Simulation summary

Y2Pd8As in P4/mmm was studied in DFT-r2SCAN, where its shortest Pd–As bond length equals 2.51 Å, its shortest Y–Pd bond length equals 2.87 Å and its shortest Pd–Pd distance equals 2.89 Å. Within DFT-r2SCAN, Fe2HfSi in Fm-3m is found to have a shortest Fe–Hf bond length of 2.53 Å and a shortest Fe–Si bond length of 2.53 Å. Within DFT-r2SCAN, GaSbO$_4$ in Cmmm is found to have a shortest Sb–O bond length of 1.96 Å and a shortest Ga–O bond length of 1.97 Å. Within DFT-r2SCAN, Ag$_4$AuSn in Amm2 is found to have a shortest Ag–Ag distance of 2.86 Å, a shortest Ag–Au bond length of 2.89 Å and a shortest Ag–Sn bond length of 2.96 Å.